DFT results

We ran PET-OMat-S (machine-learned potential) on RuCo in R-3m and found that its volume of the unit cell (hexagonal axes) is 74.51 Å³ and its number of formula units Z is 3.
When K2NiF4-type Ba<sub>2</sub>PbO<sub>4</sub> is calculated with r²SCAN0, the volume of the conventional unit cell (Z = 2) is 242.6 Å³ and the volume per atom is 17.33 Å³.
We ran r²SCAN+U on MgGa<sub>8</sub>V<sub>7</sub>O<sub>24</sub> in P-3m1 and found that its cell volume V is 413.6 Å³ and its number of atoms in the cell is 40.
We ran MACE-MPA-0 (machine-learned potential) on K2PbCuCl6 in Fm-3m and found that its unit cell volume is 1150 Å³ and its number of atoms in the cell is 40.
We ran DFT-r2SCAN on Be in P6<sub>3</sub>/mmc and found that its cell volume V (2 atoms) is 15.84 Å³.
We ran DFT-r2SCAN on Zn<sub>2</sub>Al<sub>2</sub>S<sub>5</sub> in P2<sub>1</sub> and found that its cell volume V is 373.7 Å³ and its number of formula units Z is 2.
When USi<sub>2</sub>B<sub>2</sub> in C2/m is calculated with DFT-r2SCAN, the cell volume V is 262.8 Å³ and the number of formula units Z is 4.
When RbAgSe<sub>2</sub> in P4/mbm is calculated with r²SCAN+rVV10, the cell volume (Z = 2) is 232.8 Å³ and the volume per atom is 29.10 Å³.
When Ta<sub>2</sub>W<sub>2</sub>CN<sub>3</sub> in Fmm2 is calculated with PET-MAD-S 1.6 (machine-learned potential), the cell volume is 338.4 Å³ and the number of atoms in the cell is 32.
When SrYCuS<sub>2</sub>Se in Cmcm is calculated with DFT-PBEsol, the conventional cell volume is 534.8 Å³ and the number of atoms in the cell is 24.
When TiSi in P4/mmm is calculated with DFT-HSE06, the unit cell volume is 28.30 Å³ and the number of atoms in the cell is 2.
We ran SevenNet-l3i5 (machine-learned potential) on C49 TiSi<sub>2</sub> and found that its conventional cell volume is 171.7 Å³, its number of atoms in the cell is 12 and its volume per atom is 14.31 Å³.